Simulation summary

When Pd₅GeP in P4/mmm is calculated with optB88-vdW, the near-Fermi-level density of states (DOS, window half-width ≈ 0.2 eV) is 0.450 states/eV per atom.
We ran HSE06 on TiCrP in P-62m (+2.4% biaxial strain in the (0001) plane) and found that its near-Fermi-level density of states (DOS, window half-width ≈ 0.2 eV) is 0.295 states/eV per atom, its energy difference ΔE with respect to the unstrained lattice is 20.53 meV per atom and its average of the two in-plane principal stresses (tension taken as positive) is 10.62 GPa.
When Ba2MgIn3 in Cm (at 0.5 GPa) is calculated with PBEsol, the near-Fermi-level density of states (DOS, window half-width ≈ 0.2 eV) is 0.578 states/eV per atom.
We ran r2SCAN on Hf₂Mn₃Fe in R-3m (ε_[0001] = +1%, uniaxial) and found that its near-Fermi-level density of states (DOS, window half-width ≈ 0.2 eV) is 0.668 states/eV per atom, its degree of spin polarisation around E_F is 56.42 % and its maximum spin magnetic moment on a single atom is 1.993 μ_B.
When L12 VIr₃ is calculated with HSE12+SOC, the near-Fermi-level density of states (DOS, window half-width ≈ 0.2 eV) is 0.303 states/eV per atom and the mean Fermi velocity ⟨v_F⟩ is 6.670 10⁵ m/s.
We ran r2SCAN on Ta₄Ni in Fmmm and found that its near-Fermi-level density of states (DOS, window half-width ≈ 0.2 eV) is 1.061 states/eV per atom.
We ran rev-vdW-DF2 on Hf₂NbTe₆ in C2/m and found that its near-Fermi-level density of states (DOS, window half-width ≈ 0.2 eV) is 0.514 states/eV per atom.
We ran PBEsol+U on Cs₂MoI₆ in P-3m1 and found that its near-Fermi-level density of states (DOS, window half-width ≈ 0.2 eV) is 0.515 states/eV per atom, its degree of spin polarisation around E_F is 99.98 % and its maximum spin magnetic moment on a single atom is 1.532 μ_B.
When SnGeSi in P3m1 (+2% biaxial strain in (0001), no Poisson relaxation) is calculated with PBEsol, the near-Fermi-level density of states (DOS, window half-width ≈ 0.2 eV) is 0.051 states/eV per atom, the energy difference ΔE with respect to the unstrained lattice is 9.383 meV per atom and the average of the two in-plane principal stresses (tension taken as positive) is 2.812 GPa.
When Ru₂AgCu₃ in Amm2 (ε_[001] = -1.5%, uniaxial) is calculated with HSE06, the near-Fermi-level density of states (DOS, window half-width ≈ 0.2 eV) is 0.620 states/eV per atom, the energy difference ΔE with respect to the unstrained lattice is 1.558 meV per atom and the uniaxial stress (+ tensile, − compressive) is -2.375 GPa.
We ran HSE06 on AgCu in P4/nmm and found that its near-Fermi-level density of states (DOS, window half-width ≈ 0.2 eV) is 0.229 states/eV per atom and its mean Fermi velocity ⟨v_F⟩ is 11.89 10⁵ m/s.
We ran PBEsol on a (001)-oriented surface of MgScZr in P4/nmm (13.4 Å thin film) and found that its near-Fermi-level density of states (DOS, window half-width ≈ 0.2 eV) is 1.149 states/eV per atom.